DFT results

We ran PBE on MoReS6 [#83] and found that its unit cell volume is 166.1 Å³, its number of atoms in the cell is 8 and its volume per atom is 20.76 Å³.

When Sc4TiSe3 [#65] is calculated with r²SCAN (remark: not the ground state), the unit cell volume is 340.3 Å³ and the number of atoms in the cell is 16.